{"compound": "GaPSe4", "space_group": "P-42c", "method": "derived from AMSET without the carriers' screening of phonons (r²SCAN's bands fitted to HSE06's, with spin-orbit coupling), and from the phonons' Boltzmann equation (r²SCAN+rVV10)", "maximum n-type thermoelectric figure of merit at 900 K (κ_L scaled from 300 K)": 0.49}